DFT results

At the r2SCAN meta-GGA level, Ca2Ti2O5Se2 [C2/m] shows a high-frequency dielectric constant of 5.42, an ionic contribution to the dielectric constant of 42.6, a refractive index (RI) of 2.33, a refractive index anisotropy (Δn) of 0.139, an optical reflectivity at photon energies below Eg of 0.159 and an αel of 25.2 Å³ per formula unit. According to HSE06 hybrid DFT, CaAl₂O₄ [P2₁/m] ((001) in-plane biaxial strain of +1.6%, no out-of-plane cell relaxation) has a lowest zone-center optical phonon frequency (negative if imaginary) of 137.6 cm⁻¹. At the r2SCAN+D3(BJ) level, K₂SnH₆ [P3̄m1] shows a static dielectric constant κ of 7.9. According to DFT (PBEsol), Ni₃Cd [I4/mmm] has an average volume per atom of 12.4 Å³ per atom. According to r2SCAN meta-GGA, Pr₃Sb₅O₁₂ [I4̄3m] has a Pr-projected ⟨ωph⟩ of 141 cm⁻¹, a Sb-projected ⟨ωph⟩ of 163 cm⁻¹ and an O-projected ⟨ωph⟩ of 392 cm⁻¹. According to r2SCAN meta-GGA, La2HgO4 [C2/m] has a formation enthalpy of -2.82 eV per atom. At the r2SCAN meta-GGA level, MgCu [R3̄m] shows an electric field gradient Vzz at Cu of -4.96 ×10²¹ V/m², an asymmetry parameter η of the Cu EFG tensor of 0.76, a magnitude of CQ(Cu) of 26.4 MHz and a frequency of the uppermost Cu NQR line of 14.4 MHz. At the r2SCAN meta-GGA level, SrScPd₂Al [I4̄m2] shows a Sr-4d N(EF) per eV per Sr atom of 0.56, a Sc-3d N(EF) per eV per Sc atom of 0.84, a Pd-4d N(EF) per eV per Pd atom of 0.18 and an Al-3p N(EF) per eV per Al atom of 0.76. According to r2SCAN meta-GGA, C54 TiGe₂ [Fddd] (remark: without LO-TO splitting) has a highest phonon wavenumber at q = 0 (without LO–TO splitting) of 313 cm⁻¹. At the r2SCAN meta-GGA level, inverse Heusler Mn₂RuGa shows an average volume per atom of 13.9 Å³ per atom. At the r2SCAN meta-GGA level, Sr₂CuRhO₆ [I4/m] shows a Re(ε) at 633 nm of -1.0 and an imaginary relative permittivity (2nk) at 633 nm of 10. According to r2SCAN meta-GGA, an Au-on-Ga substitution in wurtzite GaN [P6₃mc] (dopant: Au, 25%) (remark: doubtful) has a total magnetic moment per cell of 0.412 μB and a largest local magnetic moment (spin contribution) of 0.199 μB. At the r2SCAN meta-GGA level, Sc₇SbS₅ [Cmcm] shows a ρλ product along the least favorable axis of 34.2 ×10⁻¹⁶ Ω m². At the r2SCAN+rVV10 with HSE06 band edges level, Mg on Cd's site in Mg2CdSeS2 [Cmc21] (in the growth that favours it most) (remark: Its formation energy is below zero at every Fermi level, so either the crystal takes up this defect in bulk, or a competing phase that would limit it isn't listed) shows a defect formation energy E^f for a mid-gap Fermi level of -0.12 eV. According to r2SCAN meta-GGA, D022 TaAl₃ (T/K = 600) has a phonon frequency below which 50% of the heat is carried of 118 cm⁻¹ and a phonon frequency below which 90% of the heat is carried of 280 cm⁻¹. At the Stillinger-Weber (force field) level, Hg₂Zn₂Se₃Te [C2] shows a lowest zone-center optical phonon frequency (negative if imaginary) of 69.23 cm⁻¹. According to r2SCAN meta-GGA, CmIn [P4/mmm] has a formation enthalpy with spin-orbit coupling of -0.519 eV per atom and a Fermi-level density of states g(EF) in the presence of SOC of 0.65 per eV per atom. At the DFT (PBEsol) level, Sc3ZrO6 [P21/m] shows a Debye characteristic temperature from elastic data of 658.3 K. At the r2SCAN meta-GGA level, alpha-Mg₂C₃ ((001) in-plane biaxial strain of -1%) shows a calculated Eg of 2.09 eV. At the DFT (PBEsol) level, WTiRu₂C₄ [Pmm2] shows a Debye characteristic temperature from elastic data of 700.9 K. According to r2SCAN with HSE06 band edges, interstitial O in Mg₄ZnO₅ [C2/m] has a zero-phonon line (ZPL) for hole capture at q = -2 of 4.18 eV, an E_rel (h⁺ capture at q = -2) of 1.84 eV, an average phonon energy for hole capture in charge state -2 of 54 meV, a lower limit on the Huang–Rhys factor for hole capture by a center of charge -2 of 34.4, a crossing-point barrier for nonradiative multiphonon hole capture by the center in charge state -2 of 0.75 eV and a vertical emission energy for radiative hole capture by the -2 state of 2.34 eV. At the r2SCAN meta-GGA level, Pa2H5 [Ibam] shows an unscreened Drude plasma frequency ħω_p of 3.35 eV, a lowest of the three principal unscreened plasma energies of 3.07 eV, a lowest bulk plasmon energy of 16.81 eV, a plasmonic quality factor −ε1/ε2 at 633 nm of 0.53, a solar energy absorption of an opaque layer of 43 % and a visible light transmission (VLT) through a 10 nm film of 44 %. According to r2SCAN meta-GGA, CePa₈ [I4/mmm] has a L* (CIELAB colour) of 88, a CIELAB a* of -1, a CIE 1976 b* coordinate of 2 and a C* of 2. At the r2SCAN meta-GGA level, CeY₃N₄ [Cmmm] shows a Ce-5d N(EF) per eV per Ce atom of 0.20, a Ce-4f N(EF) per eV per Ce atom of 2.31, an Y-4d N(EF) per eV per Y atom of 0.19 and a N-2p N(EF) per eV per N atom of 0.038.